According to DFT (r2SCAN), TiK2Cl5 in #123 has a density of states within about 0.4 eV of the Fermi level of 0.260 states/eV per atom, a spin polarisation near the Fermi level of 99.99 % and a largest spin moment on one atom of 0.869 μB. According to DFT (r2SCAN), GaTi4C3 MAX phase has a colour CIELAB (L*) of 77, a colour CIELAB (a*) of 2, a colour CIELAB (b*) of 5 and a colour CIELAB (C*) of 5. According to DFT (r2SCAN), V2CuTe4 in #6 has a nearest neighbours (Cu–Te) of 2.53 Å and a nearest neighbours (V–Te) of 2.63 Å. According to DFT (r2SCAN), La2Ag6Al3 in P-62m has a reflectance (450 nm) of 55 %, a reflectance (550 nm) of 59 %, a reflectance (633 nm) of 69 % and a reflectance (650 nm) of 68 %.